First-principles data

According to N12-SX, BaCaSeS (P1) has a volume of the unit cell (12 atoms) of 353.0 Å³.
At the LDA level, layered Li2MnO3 (C2/m) shows a volume of the conventional unit cell (Z = 4) of 186.8 Å³ and a volume per atom of 7.784 Å³.
According to PBEsol, Mg2ZnHgSTe3 (Pmm2) has a conventional cell volume (8 atoms) of 234.5 Å³.
At the PET-OMAD-S (machine-learned potential) level, Sc2SbTe (P4/mmm) shows a volume of the unit cell (Z = 1) of 97.49 Å³.
At the PBEsol level, intermetallic Ag2Al (C2/m) shows a volume of the conventional unit cell of 194.3 Å³, a number of formula units Z of 4 and a volume per atom of 16.19 Å³.
At the r2SCAN level, sodium zinc hydride (NaZnH3) (C2/c) shows a unit cell volume (40 atoms) of 482.8 Å³.
According to r2SCAN, intermetallic BaCdCu2Hg (F222) has a cell volume V of 463.0 Å³ and a number of formula units Z of 4.
According to r2SCAN, iron osmium oxide (FeOsO4) (P-421m) has a unit-cell volume (12 atoms) of 126.4 Å³ and a volume per atom of 10.53 Å³.
According to PET-MAD-S 1.6+D3(BJ) (machine-learned potential), Hg4Se3S (P-1) has a unit-cell volume (16 atoms) of 427.0 Å³.
According to r2SCAN+D3(BJ), B2 LiAg has a conventional cell volume of 29.70 Å³, a number of formula units Z of 1 and a volume per atom of 14.85 Å³.
According to r2SCAN, potassium silver actinium selenide (KAgAc2Se4) (R-3m) has a unit cell volume (hexagonal axes, Z = 3) of 747.4 Å³.
At the PBE level, gallium aluminum nitride (GaAlN2) (P3m1) shows a unit cell volume (4 atoms) of 44.80 Å³ and a volume per atom of 11.20 Å³.